Calculated properties

1. Ti<sub>3</sub>CuRh<sub>2</sub> (space group P4/mmm, No. 123): r2SCAN meta-GGA cell volume 87.38 Å³, number of atoms in the cell 6, volume per atom 14.56 Å³
2. Li<sub>5</sub>AlS<sub>4</sub> (space group Pm, No. 6): HSE06 hybrid DFT cell volume 167.6 Å³, number of atoms in the cell 10
3. Li4Sr4Bi3Sb (space group I4mm): HSE06 hybrid DFT cell volume 692.7 Å³, number of formula units Z 2, volume per atom 28.86 Å³
4. LiBiF4 (space group I41/a): MACE-MPA-0 (machine-learned potential) cell volume 326.1 Å³, number of formula units Z 4
5. K4ZnAsP (space group R3m): r2SCAN meta-GGA cell volume (hexagonal axes, Z = 3) 740.8 Å³
6. Mg<sub>2</sub>SbBr (space group R-3m, No. 166): r2SCAN meta-GGA cell volume (hexagonal axes) 320.1 Å³, number of atoms in the cell 12
7. CuAlS<sub>2</sub> (space group P-4m2, No. 115): r2SCAN meta-GGA cell volume 73.12 Å³, number of formula units Z 1
8. trirutile ZnTa<sub>2</sub>O<sub>6</sub>: r2SCAN meta-GGA cell volume (18 atoms) 206.6 Å³
9. Cs<sub>2</sub>PdAuI<sub>5</sub> (space group Pmm2, No. 25): r2SCAN+rVV10 cell volume 361.9 Å³, number of atoms in the cell 9, volume per atom 40.21 Å³
10. La9Ni (space group P-6m2): DFT (PBE) cell volume (Z = 1) 349.3 Å³
11. BiSb<sub>3</sub>Se<sub>4</sub>Te<sub>2</sub> (space group Cm, No. 8): PET-OMat-S+D3(BJ) (machine-learned potential) cell volume 574.3 Å³, number of formula units Z 2
12. Ba2ScO2(BO3) (space group Pnma): r2SCAN meta-GGA cell volume (Z = 4) 503.6 Å³, volume per atom 13.99 Å³
13. β-ZnP<sub>2</sub> (space group P2<sub>1</sub>/c, No. 14): r2SCAN meta-GGA cell volume 471.1 Å³, number of atoms in the cell 24, volume per atom 19.63 Å³
14. CsCl-type ScCu: DFT (PBE) cell volume 34.48 Å³, number of formula units Z 1, volume per atom 17.24 Å³
15. Cu2GeF6 (space group P42/mnm): r2SCAN meta-GGA cell volume 223.6 Å³, number of formula units Z 2
16. In2PtAg (space group P4/mmm): r2SCAN-L cell volume 77.67 Å³, number of atoms in the cell 4, volume per atom 19.42 Å³
17. In<sub>3</sub>GaN<sub>4</sub> (space group P-43m, No. 215): PET-MAD-S 1.6 (machine-learned potential) cell volume 115.5 Å³, number of formula units Z 1
18. Ni<sub>2</sub>Au (space group Fd-3m, No. 227): r2SCAN meta-GGA cell volume 305.0 Å³, number of atoms in the cell 24, volume per atom 12.71 Å³
19. Ag2CuAl (space group P4/mmm): HSE06 hybrid DFT (remark: doubtful: it relaxed to a cell whose proportions differ from the given one's by over 8%) cell volume (Z = 1) 61.87 Å³
20. Sr2NiGa5Si (space group Amm2): r2SCAN meta-GGA cell volume 723.2 Å³, number of formula units Z 4
21. ScZnAlO<sub>4</sub> (space group R3m, No. 160): rigid-ion Morse (force field) cell volume (hexagonal axes) 223.7 Å³, number of atoms in the cell 21, volume per atom 10.65 Å³
22. PdCuInBi (space group P3m1, No. 156): r2SCAN meta-GGA cell volume (4 atoms) 82.26 Å³
23. Pd6SnBi (space group P4/mmm): r2SCAN meta-GGA cell volume 133.1 Å³, number of atoms in the cell 8, volume per atom 16.64 Å³
24. tetragonal BaTiO3 (space group P4mm): DFT (PBE) cell volume (5 atoms) 67.52 Å³, volume per atom 13.50 Å³
25. TiPtRu<sub>2</sub>Si<sub>4</sub> (space group Pm, No. 6): MACE-MPA-0 (machine-learned potential) cell volume (Z = 1) 115.9 Å³, volume per atom 14.48 Å³
26. Mo8CP3 (space group P422): PET-OMat-S (machine-learned potential) cell volume 164.6 Å³, number of atoms in the cell 12, volume per atom 13.72 Å³
27. ZnBr<sub>2</sub> (space group I4<sub>1</sub>/acd, No. 142): DFT (PBEsol) cell volume 2988 Å³, number of formula units Z 32
28. B<sub>4</sub>N<sub>3</sub>As (space group P-6m2, No. 187): MACE-MPA-0+D3(BJ) (machine-learned potential) cell volume 95.83 Å³, number of formula units Z 1
29. KNaHgTe2 (space group I-4m2): r2SCAN meta-GGA cell volume (10 atoms) 335.9 Å³
30. RbNCO (space group R3m): DFT (PBEsol) cell volume (hexagonal axes, 12 atoms) 271.6 Å³
31. Ta<sub>3</sub>Be<sub>2</sub> (space group P4/mbm, No. 127): PET-OMAD-S (machine-learned potential) cell volume (Z = 2) 138.2 Å³, volume per atom 13.82 Å³
32. CuSn<sub>2</sub>ZnO<sub>4</sub> (space group P4mm, No. 99): PBE+D3(BJ) cell volume (8 atoms) 115.7 Å³